[optB88-vdW] Y2Si in Cmcm, no. 63: volume of the conventional unit cell (Z = 4) = 308.5 Å³, volume per atom = 25.70 Å³
[r2SCAN+rVV10] NbSeO4F in Pmm2: volume of the conventional unit cell (7 atoms) = 102.2 Å³, volume per atom = 14.60 Å³
[MS-PBEl] AgPd5InSb in I4mm, no. 107: volume of the conventional unit cell (Z = 2) = 264.0 Å³
[r²SCAN] Mg14HfBi in P-6m2: volume of the conventional unit cell = 364.3 Å³, number of atoms in the cell = 16
[GFN1-xTB (tight binding)] ordered Si0.5Ge0.5 in I-4m2, no. 119: volume of the conventional unit cell (4 atoms) = 71.59 Å³
[r2SCAN+D4] Ag2Cu3 in R-3m, no. 166: volume of the conventional unit cell (hexagonal axes, Z = 3) = 206.7 Å³
[r²SCAN] pyrochlore Cd2Nb2O7: volume of the conventional unit cell (88 atoms) = 1121 Å³, volume per atom = 12.74 Å³
[DFT-LDA] ordered Ba1.5Sr0.5NBr in Pm, no. 6: volume of the conventional unit cell = 210.9 Å³, number of atoms in the cell = 8